Calculated properties

Task: estimate the r²SCAN shifted to the HSE06 gap result for monoclinic SrAu2(SO4)4 (C2/m).
Answer: absorption threshold for vertical transitions at α = 1 μm⁻¹ 3.83 eV, calculated blueshift of the absorption onset from the bandgap 0.23 eV, absorption threshold for vertical transitions at α = 10 μm⁻¹ 4.10 eV, direct optical absorption coefficient α at λ = 589 nm 0.00 per μm and ideal solar conversion efficiency of a 0.5 micron thick PV cell without phonon-assisted absorption 0.3 %

Task: estimate the r²SCAN+rVV10 result for orthorhombic potassium hydrogen cyanamide (P2_12_12_1).
Answer: average self-force constant of K 41 N/m, average self-force constant of C 901 N/m, average self-force constant of N 565 N/m and average self-force constant of H 231 N/m

Q: What does DFT (r2SCAN) give for tetragonal NbPtGa2 (P4/mmm)?
A: The bare intraband plasma frequency ħω_p is 5.10 eV, the minimum Drude plasma frequency over polarization directions is 4.79 eV, the lowest-energy plasmon is 17.23 eV, the solar absorptance of an opaque sample is 45 %, the daylight transmission at 10 nm thickness is 23 % and the hyperbolic bandwidth is 0.00 eV.

Task: estimate the HISS result for cubic TiMnRhSi (F-43m).
Answer: volume 12.4 Å³ per atom

Task: estimate the r²SCAN+rVV10 result for C6H4N2O7 (P21).
Answer: E_hull 500 meV atom⁻¹, cohesive energy 4.90 eV/atom and crystallographic density D_x 2.05 g cm⁻³

Task: estimate the DFT (r2SCAN) result for tetragonal ZrNi6In (P4/mmm).
Answer: average Bader charge of Zr 1.57 e, average Bader charge of Ni -0.35 e and average Bader charge of In 0.54 e

Q: What does DFT (r2SCAN) give for ScPdCu (I4mm)?
A: The electric field gradient V_zz at Sc is 0.26 ×10²¹ V/m², the scandium electric field gradient (EFG) asymmetry parameter is 0.00, the unsigned quadrupole coupling constant (QCC) of Sc is 1.40 MHz, the highest Sc NQR frequency is 0.301 MHz, the electric field gradient V_zz at Pd is -4.13 ×10²¹ V/m² and the palladium electric field gradient (EFG) asymmetry parameter is 0.00.

Task: estimate the DD-RSH-CAM result for a vacant tellurium site in monoclinic Ag2Al2Te3S (C2) (2a site at (0, 0.7, 0)).
Answer: transition level ε(0/2+) measured from the VBM 0.83 eV, transition level ε(0/2+) measured down from the CBM 1.71 eV, transition level ε(-/0) measured from the VBM 1.65 eV, transition level ε(-/0) measured down from the CBM 0.88 eV, transition level ε(2-/-) measured from the VBM 1.91 eV and transition level ε(2-/-) measured down from the CBM 0.63 eV

Task: estimate the r²SCAN+rVV10 result for tetragonal LaBiS (I4/mmm).
Answer: volume 27.8 Å³ per atom

Task: estimate the r²SCAN+rVV10 result for Fm-3m Ir(100) on F-43m GaSb(100).
Answer: shortest interfacial contact distance 2.49 angstrom and interface dipole 0.718 eV

Task: estimate the DFT (r2SCAN) result for monoclinic VIr2Te6 (C2/m).
Answer: magnetization M 0.23 μB/atom

Task: estimate the DFT (r2SCAN) result for monoclinic Rb3CaV2O8 (C2/m).
Answer: shortest V–O bond length 1.70 angstrom, shortest Ca–O bond length 2.34 angstrom and shortest Rb–O bond length 2.76 angstrom

Task: estimate the r²SCAN with HSE06 band edges result for an indium-on-cadmium substitution in rhombohedral CdZn4Se5 (R3m) (growth conditions most conducive to defect formation).
Answer: formation energy (charge +1, Fermi level at VBM) -1.16 eV, formation energy (charge 0, Fermi level at VBM) 0.72 eV and formation energy (charge -1, Fermi level at VBM) 3.14 eV

Task: estimate the r²SCAN with HSE06 band edges result for an interstitial hydrogen atom in high-temperature La2WO6.
Answer: number of unpaired electrons in the +1 charge state 0.00, number of unpaired electrons in the 0 charge state 1 and number of unpaired electrons in the -1 charge state 0.00

Task: estimate the r²SCAN+SOC result for Na3VSe4 (P-43m).
Answer: spin-orbit split-off energy 0.17 eV, VB spin splitting 0.00 meV and spin-orbit-induced spin splitting in the conduction band 0.00 meV

Task: estimate the hybrid DFT (HSE06) result for Pb3Ga3Ge2SbO14 (P321).
Answer: calculated E_gap 3.87 eV